AlBaGaO4 (C2), electrons as charge carriers by HSE06+SOC -> Seebeck coefficient (1e+18 cm⁻³ doping, 300 K) -382 μV/K, Seebeck coefficient (1e+19 cm⁻³ doping, 300 K) -194 μV/K, Seebeck coefficient (1e+20 cm⁻³ doping, 300 K) -58 μV/K
AlCoGe (P4/nmm), +2% biaxial strain parallel to (110) by PET-OMat-S (machine-learned potential) -> lowest q = 0 optical phonon frequency ν_opt (minus sign if imaginary) 130.4 cm^-1
Ac3O7Ta (Cmcm) by r2SCAN -> ΔEf -3.60 eV per atom
delafossite LuAgO2 (R-3m), at 300 K by r2SCAN -> cutoff frequency for 50% of the phonon heat transport in 100 nm grains 90 cm^-1, cutoff frequency for 90% of the phonon heat transport in 100 nm grains 207 cm^-1